DFT results

| Crystal | Space group | Functional | Remark | Result | lab value |
|---|---|---|---|---|---|
| amorphous In₀.₆₁Zn₀.₂₄W₀.₁₅Ox | - | r2SCAN+rVV10 | a learned potential made the glass | density d 6.82 g/cc | - |
| amorphous Zr₀.₇₇Al₀.₂₃Ox | - | r2SCAN+rVV10 | a learned potential made the glass | volumetric mass density 5.058 g/cc; Young's modulus 150.385 GPa; average cation coordination number 6.072; average bond length 2.078 Å; formation energy E_f -3.565 eV per atom | - |
| PtSnS | No. 29 | r2SCAN meta-GGA | - | ρ_calc 9.82 g/cc; ΔE vs. competing phases -100 meV atom⁻¹; cohesive energy per atom 4.63 eV per atom | PtSnS (orthorhombic): density = 10.06 g/cm³ (X-ray density) |
| WC-type MoN | - | r2SCAN meta-GGA | - | ρ_calc 9.026 g/cc; average nearest-neighbour interatomic distance 2.182 Å; unit-cell parameter a 2.865 Å; unit-cell parameter c 2.845 Å; mean bond length between the N site and its 6 nearest neighbours 2.182 Å | a = 2.86, c = 2.8 Å (Bh (WC type)); MoN (hexagonal): density = 9.18 g/cm³ (theoretical (full) density) |
| LaB₆ | No. 221 | r2SCAN meta-GGA | - | ρ_calc 4.72 g/cc; cohesive energy per atom 6.50 eV per atom; Fermi-level density of states 0.113 per eV per atom | density = 4.61 g/cm³ (cubic), cohesive energy = 6.249 eV per atom (atomisation enthalpy at 298 K, laser-induced fluorescence) |
| hafnon (HfSiO₄) | - | DFT (PBEsol) | - | ρ_calc 6.95 g/cc; ΔE vs. competing phases -36 meV atom⁻¹ | density = 7 g/cm³ (tetragonal, 298 K) |
| LaPt2Ge2 | P21/c | r2SCAN meta-GGA | - | ρ_calc 11.46 g/cc; ΔE vs. competing phases -70 meV atom⁻¹; cohesive energy per atom 5.65 eV per atom; Fermi-level density of states 0.38 per eV per atom | - |
| non-crystalline Al₁₇.₄Si₁₅.₆Ta₄.₁O₅₄.₂N₈.₈ | - | a learned potential | - | volumetric mass density 3.315 g/cc; atomic number density 75.843 atoms/nm³; average cation coordination number 4.259 | - |
| TeSeO | No. 166 | r2SCAN+rVV10 | - | ρ_calc 6.17 g/cc; ΔE vs. competing phases 254 meV atom⁻¹; cohesive energy per atom 3.00 eV per atom | - |
| LaCu₂Zn₃ | No. 191 | r2SCAN meta-GGA | - | ρ_calc 7.598 g/cc; average nearest-neighbour interatomic distance 2.670 Å; unit-cell parameter a 5.262 Å; unit-cell parameter c 4.212 Å; mean bond length between the Cu site and its 6 nearest neighbours 2.597 Å | - |
| amorphous Si69Zr24B7 oxide | - | r2SCAN+rVV10 | a learned potential made the glass; the cells have voids | density d 2.80 g/cc | - |
| Rb₂CdGeTe₄ | No. 121 | r2SCAN+rVV10 | - | ρ_calc 5.17 g/cc; ΔE vs. competing phases -28 meV atom⁻¹; cohesive energy per atom 2.87 eV per atom | - |
| Hg₄SnS₃Te₂ | No. 160 | r2SCAN+rVV10 | - | ρ_calc 8.752 g/cc; average nearest-neighbour interatomic distance 2.821 Å; unit-cell parameter a 4.091 Å; unit-cell parameter c 49.96 Å; mean bond length between the Hg site and its 6 nearest neighbours 2.894 Å | - |
| CdGe2O5 | P-1 | r2SCAN+rVV10 | - | ρ_calc 6.32 g/cc; ΔE vs. competing phases 9 meV atom⁻¹; cohesive energy per atom 4.73 eV per atom | - |
| WMo2N3 | Amm2 | r2SCAN meta-GGA | - | ρ_calc 10.57 g/cc; ΔE vs. competing phases 27 meV atom⁻¹; cohesive energy per atom 6.10 eV per atom; Fermi-level density of states 0.15 per eV per atom | - |
| Na₅AgO₄ | No. 12 | r2SCAN meta-GGA | - | ρ_calc 3.26 g/cc; ΔE vs. competing phases -5 meV atom⁻¹; cohesive energy per atom 3.15 eV per atom | - |
| Ba₃Ni₃As₄ | No. 12 | r2SCAN meta-GGA | - | ρ_calc 5.80 g/cc; ΔE vs. competing phases 41 meV atom⁻¹; cohesive energy per atom 4.02 eV per atom; Fermi-level density of states 0.40 per eV per atom | - |
| amorphous hafnium zirconium oxide (Hf₀.₅₃Zr₀.₄₇O₂) | - | r2SCAN+rVV10 | a learned potential made the glass | density d 7.59 g/cc | - |
| GePtO₄ | No. 109 | r2SCAN meta-GGA | - | ρ_calc 9.078 g/cc; average nearest-neighbour interatomic distance 1.894 Å; unit-cell parameter a 6.335 Å; unit-cell parameter c 6.047 Å; mean bond length between the Ge site and its 6 nearest neighbours 1.900 Å | - |
| α-CaAlF5 | C2/c | r2SCAN+rVV10 | - | ρ_calc 2.98 g/cc; ΔE vs. competing phases 15 meV atom⁻¹; cohesive energy per atom 5.54 eV per atom | - |
| Zn₃In₂₀SnO₃₂ | No. 215 | r2SCAN+rVV10 | - | ρ_calc 6.81 g/cc; ΔE vs. competing phases 91 meV atom⁻¹; cohesive energy per atom 4.46 eV per atom; Fermi-level density of states 0.08 per eV per atom | - |
| MgHg₇Te₈ | No. 115 | r2SCAN+rVV10 | - | ρ_calc 7.35 g/cc; ΔE vs. competing phases 4 meV atom⁻¹; cohesive energy per atom 1.96 eV per atom; Fermi-level density of states 0.00 per eV per atom | - |
| TiNi | No. 62 | r2SCAN meta-GGA | - | ρ_calc 6.62 g/cc; ΔE vs. competing phases -31 meV atom⁻¹; cohesive energy per atom 5.07 eV per atom; Fermi-level density of states 0.55 per eV per atom | TiNi (phase not stated): density = 6.45 g/cm³ (near-equiatomic alloy) |
| amorphous Sb8Se92 | - | r2SCAN+rVV10 | a learned potential made the glass | volumetric mass density 4.383 g/cc; Young's modulus 12.1 GPa; average bond length 2.426 Å | - |
| Sc₂NiGe | No. 11 | DFT (PBEsol) | - | ρ_calc 5.29 g/cc; ΔE vs. competing phases 42 meV atom⁻¹; Fermi-level density of states 0.27 per eV per atom | - |
| Ba₂MgAs₂ | No. 36 | r2SCAN meta-GGA | - | ρ_calc 4.550 g/cc; average nearest-neighbour interatomic distance 2.934 Å; unit-cell parameter a 4.599 Å; lattice constant b 17.39 Å; unit-cell parameter c 8.193 Å; average first-shell bond length around the As site 3.143 Å | - |
| Zr₃Ti₂Mn₃ | No. 194 | r2SCAN meta-GGA | - | ρ_calc 6.12 g/cc; ΔE vs. competing phases 110 meV atom⁻¹; cohesive energy per atom 4.50 eV per atom; Fermi-level density of states 0.64 per eV per atom | - |
| amorphous Co₀.₇₄B₀.₁₉C₀.₀₇ | - | r2SCAN meta-GGA | a learned potential made the glass | density d 8.21 g/cc | - |
| Zn₂Ga₂S₂Se₃ | No. 164 | rev-vdW-DF2 | - | ρ_calc 4.895 g/cc; average nearest-neighbour interatomic distance 2.391 Å; unit-cell parameter a 3.796 Å; unit-cell parameter c 15.53 Å; mean bond length between the Ga site and its 4 nearest neighbours 2.412 Å | - |
| SrCu₅Al₇ | No. 44 | r2SCAN meta-GGA | - | ρ_calc 5.02 g/cc; ΔE vs. competing phases 46 meV atom⁻¹; cohesive energy per atom 3.84 eV per atom; Fermi-level density of states 0.23 per eV per atom | - |
| MnGeTe₃ | No. 12 | r2SCAN meta-GGA | - | ρ_calc 5.60 g/cc; ΔE vs. competing phases 5 meV atom⁻¹; cohesive energy per atom 3.05 eV per atom; Fermi-level density of states 0.41 per eV per atom | - |
| Y₂Sc₂O₄(OH)₂Se | No. 38 | vdW-DF-cx | - | ρ_calc 4.28 g/cc | - |